AgSbO3 (C2/m) (at 600 K) was studied in r²SCAN, where its phonon thermal conductivity (κ_ph) equals 1.4 W/(m K), its lattice thermal conductivity without isotope scattering equals 1.4 W/(m K), its lattice thermal conductivity of a polycrystal with 100 nm grains equals 1.3 W/(m K), its phonon thermal diffusivity equals 0.52 mm²/s, its C_V equals 2.72 MJ/(m³ K) and its heat-capacity-weighted anharmonic phonon linewidth as a percentage of frequency equals 6.4.
Within r2SCAN+rVV10, yttrium scandium gallium nitride (YSc2Ga3N6) (P-3m1) is found to have an average volume per atom of 10.8 Å3/atom.
ScIn5 intermetallic (Cmmm) was studied in r²SCAN, where its Drude plasma frequency equals 5.87 eV, its RMS Fermi velocity equals 7.75 ×10⁵ m/s, its resistivity–mean free path product (ρλ) equals 12.0 ×10⁻¹⁶ Ω m², its lowest plasma frequency ω_p equals 5.56 eV, its largest principal value of ω_p equals 6.25 eV and its product of resistivity and electron mean free path along the most favourable axis equals 11.1 ×10⁻¹⁶ Ω m².
Sc4Ni2PdAg (R-3m) was studied in r²SCAN, where its ρλ along the worst axis equals 11.0 ×10⁻¹⁶ Ω m².
Within r2SCAN+rVV10 with HSE06 band edges, Pna21 ZnSiN2(010) on Pnma Sr2Si(001), fit 2 is found to have a ΔE_v (ZnSiN2 relative to Sr2Si) of -2.56 eV and a ΔE_c (ZnSiN2 relative to Sr2Si) of 1.52 eV.
Within r2SCAN+rVV10, a film of trigonal TiSe2(0001) on NaCl-type NaI(100) (remark: this method failed a lab check: work of separation) is found to have a work of separation of 0.222 J/m².
Nb6WPd intermetallic (I4/mmm) was studied in r²SCAN, where its formation energy per atom equals -0.05 eV atom⁻¹.
Within r²SCAN, strontium copper phosphide (Sr2Cu6P3) (P-62m) is found to have an average Sr Bader charge of 1.44 e, an average Cu Bader charge of 0.07 e and an average P Bader charge of -1.11 e.
magnesium tantalum oxide (Mg3Ta6O11) (P-3m1) (at a temperature of 600 K) was studied in r²SCAN, where its median free path of the heat carriers equals 59 nm, its median group velocity v_g of the heat carriers equals 3.1 km s⁻¹ and its median lifetime of the phonons responsible for heat conduction equals 19 ps.
FeNi2Ir intermetallic (P4/mmm) was studied in r²SCAN, where its average volume per atom equals 12.0 Å3/atom.
a film of monoclinic Sb2AsS2(20-1) on tetragonal AgLaOS(001) was studied in r2SCAN+rVV10, where its shortest distance across the interface equals 2.57 Å and its interface dipole Δ equals -0.01 eV.
Within r2SCAN+SOC, ThOS (P4/nmm) is found to have an undoped electrical conductivity over relaxation time at 900 K of 0.00087 ×10¹⁸ per Ω m s.